DFT results

[MACE-MPA-0 (machine-learned potential)] Al6GaInN8 (No. 12): conventional cell volume = 296.2 Å³, number of atoms in the cell = 32
[SevenNet-0 (machine-learned potential)] cubic Ag2O (Pn-3m): unit cell volume (Z = 2) = 113.2 Å³
[LAK] SnInTi4 (No. 187): conventional cell volume = 114.1 Å³, number of atoms in the cell = 6, volume per atom = 19.02 Å³
[SevenNet-l3i5 (machine-learned potential)] Al6In2Mn (No. 190): unit cell volume (18 atoms) = 334.0 Å³
[PET-OMAD-S (machine-learned potential)] Si3Ge7C2 (No. 8): unit cell volume = 430.1 Å³, number of atoms in the cell = 24
[r2SCAN] Ba2SrOs3O12 (R-3m): cell volume (hexagonal axes, Z = 3) = 754.4 Å³, volume per atom = 13.97 Å³
[LDA] Al2Mg4Y3 (No. 12): unit cell volume (Z = 2) = 411.9 Å³
[rev-vdW-DF2] Sn2CdMg3S6 (No. 99): volume of the unit cell (12 atoms) = 292.2 Å³, volume per atom = 24.35 Å³
[PBEsol] PtAgCuAl (Pmmm): cell volume = 56.61 Å³, number of formula units Z = 1, volume per atom = 14.15 Å³
[r2SCAN+U] LaBiNi2O6 (Pmc21): cell volume (Z = 2) = 228.2 Å³, volume per atom = 11.41 Å³
[HSE06] MgCdHg4Te6 (P3m1): volume of the conventional unit cell (Z = 1) = 421.0 Å³, volume per atom = 35.08 Å³
[HISS] ScNbO4 (C2/m): unit cell volume = 323.7 Å³, number of atoms in the cell = 24